Calculated properties

Calculations on ZrTi7Ni5 (space group Imm2) with r²SCAN yield a hull distance of 64 meV atom⁻¹, an E_coh of 5.01 eV atom⁻¹, a density of states at the Fermi level of 1.14 per eV per atom, an unrenormalised electronic heat capacity coefficient of 35.1 mJ/(mol K²) and a crystal density of 6.28 g/cm3.
With r²SCAN, we obtain for La3Ag4Zn2 (space group C2/m) a hull distance of 6 meV atom⁻¹, an E_coh of 3.24 eV atom⁻¹, a density of states at the Fermi level of 0.70 per eV per atom, an unrenormalised electronic heat capacity coefficient of 14.85 mJ/(mol K²) and a crystal density of 7.54 g/cm3.
With r²SCAN, we obtain for Ag3ZnSn (space group P21/m) a hull distance of 60 meV atom⁻¹, an E_coh of 2.63 eV atom⁻¹, a density of states at the Fermi level of 0.30 per eV per atom, an unrenormalised electronic heat capacity coefficient of 3.55 mJ/(mol K²), a crystal density of 9.00 g/cm3 and a heat of formation with spin-orbit effects included of 0.038 eV atom⁻¹.
With r²SCAN, we obtain for Pd4Cu2Ga (space group P1) a hull distance of 73 meV atom⁻¹, an E_coh of 4.16 eV atom⁻¹, a density of states at the Fermi level of 0.37 per eV per atom, an unrenormalised electronic heat capacity coefficient of 6.16 mJ/(mol K²) and a crystal density of 10.64 g/cm3.
With r²SCAN, we obtain for BaIn4 (space group I4/mmm) a hull distance of 0.0 meV atom⁻¹, an E_coh of 2.84 eV atom⁻¹, a density of states at the Fermi level of 0.19 per eV per atom, an unrenormalised electronic heat capacity coefficient of 2.25 mJ/(mol K²) and a crystal density of 6.53 g/cm3.
With r²SCAN, we obtain for Hf3VFe8 (space group R3m) a hull distance of 42 meV atom⁻¹, an E_coh of 5.27 eV atom⁻¹, a density of states at the Fermi level of 0.68 per eV per atom, an unrenormalised electronic heat capacity coefficient of 19.3 mJ/(mol K²), a crystal density of 10.16 g/cm3 and a heat of formation with spin-orbit effects included of -0.185 eV atom⁻¹.
With r²SCAN, we obtain for CaLa3Au2 (space group Pmc21) a hull distance of 12 meV atom⁻¹, an E_coh of 4.08 eV atom⁻¹, a density of states at the Fermi level of 1.07 per eV per atom, an unrenormalised electronic heat capacity coefficient of 15.18 mJ/(mol K²), a crystal density of 7.77 g/cm3 and a heat of formation with spin-orbit effects included of -0.651 eV atom⁻¹.
With r²SCAN, we obtain for ZrTiGa (space group P63/mmc) a hull distance of 70 meV atom⁻¹, an E_coh of 4.87 eV atom⁻¹, a density of states at the Fermi level of 0.85 per eV per atom, an unrenormalised electronic heat capacity coefficient of 6.03 mJ/(mol K²) and a crystal density of 6.44 g/cm3.
Calculations on Nb2Ni3B2 (space group Cmmm) with r²SCAN yield a hull distance of 104 meV atom⁻¹, an E_coh of 6.05 eV atom⁻¹, a density of states at the Fermi level of 0.53 per eV per atom, an unrenormalised electronic heat capacity coefficient of 8.82 mJ/(mol K²) and a crystal density of 8.22 g/cm3.
Calculations on Nb2V3Mo3 (space group Immm) with r²SCAN yield a hull distance of 54 meV atom⁻¹, an E_coh of 5.54 eV atom⁻¹, a density of states at the Fermi level of 0.88 per eV per atom, an unrenormalised electronic heat capacity coefficient of 16.56 mJ/(mol K²) and a crystal density of 8.54 g/cm3.
With r²SCAN, we obtain for Ti4CON2 (space group P2/m) a hull distance of 17 meV atom⁻¹, an E_coh of 6.79 eV atom⁻¹, a density of states at the Fermi level of 0.37 per eV per atom, an unrenormalised electronic heat capacity coefficient of 6.96 mJ/(mol K²) and a crystal density of 5.29 g/cm3.
With r2SCAN+rVV10, we obtain for Y8GeSb5 (space group I-4) a hull distance of 42 meV atom⁻¹, an E_coh of 4.94 eV atom⁻¹, a density of states at the Fermi level of 0.60 per eV per atom, an unrenormalised electronic heat capacity coefficient of 19.7 mJ/(mol K²), a crystal density of 6.07 g/cm3 and a heat of formation with spin-orbit effects included of -1.174 eV atom⁻¹.